DFT results

compound; symmetry; system; theory; remark; electron band mass [m0]
As4 Cd2 Ge1; Pnma, #62; -; r2SCAN meta-GGA; -; 0.16
Hf2 S3 Se3 Ti1; R3, #146; -; DFT (PBEsol); doubtful: the gap is so narrow that the bands may be inverted; 0.57
Be1 La3 S7 Sc1; P6_3, #173; -; r2SCAN meta-GGA; -; 1.20
alpha-Mg3Sb2; -; -; r2SCAN+rVV10; -; 0.26
C4H6N10; P2_1/c, #14; -; r2SCAN+rVV10; -; 6.70
KNa2ZrF8; P2/m; -; r2SCAN meta-GGA; -; 32.00
B1 S2; P2_1/c, #14; -; r2SCAN+rVV10; -; 1.40
Eu1 N8 O1 Si6; Imm2, #44; -; r2SCAN meta-GGA; -; 0.47
MnFeCl4; C2/m; -; r2SCAN+U+rVV10; -; 2.40
La2 O5 Si1; I4_1/amd, #141; -; mBEEF; -; 0.75
As1 Cs3 S4; I-43m, #217; -; MN12-SX; -; 0.43
Al5 N1 P4; R3m, #160; -; HSE06 hybrid DFT; -; 0.26
C9H8N2O6; P-1; -; r2SCAN+rVV10; -; 4.00
Ga2 N7 Sc3 Y2; R3m, #160; -2.4% biaxial strain in the (0001) plane; r2SCAN meta-GGA; -; 0.37
S3 Ta2; P6_322, #182; -; r2SCAN meta-GGA; -; 0.70
CsCuSe4; P212121; -; r2SCAN+rVV10; -; 0.84
Hg1 S1 Se4 Zn4; R3m, #160; -; DFT (PBEsol); doubtful: the gap is so narrow that the bands may be inverted; 0.05
Zr4Pt4SnGeSi2; Pm; +1.2% uniaxial strain along [001]; r2SCAN meta-GGA; doubtful; 1.07
N3 P1 Si1; Cc, #9; -; r2SCAN meta-GGA; -; 0.61
H1 Li6 O5 P1; F-43m, #216; -; r2SCAN meta-GGA; -; 1.20
As1 Co2 H1 O5; Pnnm, #58; -; r2SCAN+U; -; 0.45
CsK2Ca2Cl7; I4/mmm; -; r2SCAN+rVV10; -; 0.48
Xe; P6_3/mmc, #194; -; r2SCAN+D4; -; 0.41
Cs1 Cu2 Nb1 Te4; Pna2_1, #33; -; r2SCAN+rVV10; -; 2.20